DFT results

C2 U1 W2 (space group P-3m1) was studied in DFT (r2SCAN) (remark: the magnetic order is undecided), where its total magnetic moment equals 0.00 μB per formula unit. CoNiSi (space group P3m1) was studied in DFT (PBE), where its net moment per formula unit equals 0.13 μB. B16 Th1 Y7 (space group P6/mmm) was studied in DFT (r2SCAN), where its net magnetic moment equals 0.00 μB per formula unit. In1 La1 S3 (space group Pnma) was studied in DFT (r2SCAN), where its magnetic moment equals 0.00 μB per formula unit.